DFT results

| Formula | Space group | Theory | Result |
|---|---|---|---|
| Zr2WHf2C5 | R-3m | PET-OMAD-S (machine-learned potential) | unit-cell volume (hexagonal axes, 60 atoms) 714.9 Å³ |
| T-YNbO<sub>4</sub> | - | MACE-MPA-0+D3(BJ) (machine-learned potential) | unit-cell volume (24 atoms) 304.6 Å³ |
| baddeleyite (ZrO<sub>2</sub>) | - | r2SCAN | unit-cell volume (Z = 4) 141.7 Å³ |
| RbMgCsF4 | I4mm | r2SCAN | unit-cell volume 244.1 Å³; number of atoms in the cell 14 |
| Cr<sub>2</sub>Ir<sub>2</sub>C | No. 166 | r2SCAN | unit-cell volume (hexagonal axes, Z = 3) 171.0 Å³ |
| NaCd<sub>2</sub>InS<sub>4</sub> | No. 121 | PBEsol | unit-cell volume (16 atoms) 409.5 Å³ |
| SnGe<sub>12</sub>C<sub>3</sub> | No. 6 | PBEsol | unit-cell volume (Z = 1) 303.5 Å³; volume per atom 18.97 Å³ |
| AuIn | No. 74 | PBEsol | unit-cell volume 162.8 Å³; number of atoms in the cell 8; volume per atom 20.35 Å³ |
| ZrAg<sub>5</sub> | No. 123 | EAM (force field) | unit-cell volume (Z = 1) 109.2 Å³; volume per atom 18.20 Å³ |
| alpha-quartz-type BPO<sub>4</sub> | - | LDA | unit-cell volume 168.5 Å³; number of formula units Z 3 |
| Ga<sub>4</sub>AlAs<sub>2</sub>Sb<sub>3</sub> | No. 160 | PBEsol | unit-cell volume (hexagonal axes) 792.2 Å³; number of formula units Z 3 |
| GdCoSb | No. 62 | PBE+U | unit-cell volume 248.9 Å³; number of formula units Z 4; volume per atom 20.74 Å³ |
| In<sub>4</sub>Ga<sub>2</sub>Sb<sub>3</sub>As<sub>3</sub> | No. 115 | GAM | unit-cell volume (Z = 1) 389.5 Å³; volume per atom 32.46 Å³ |
| HfMoZr<sub>2</sub>S<sub>8</sub> | No. 12 | MACE-MPA-0 (machine-learned potential) | unit-cell volume (24 atoms) 534.9 Å³ |
| InGaB<sub>2</sub>Sb<sub>4</sub> | No. 38 | PBEsol | unit-cell volume 385.4 Å³; number of formula units Z 2 |
| CrSi<sub>2</sub> | No. 139 | PBEsol | unit-cell volume 69.67 Å³; number of atoms in the cell 6 |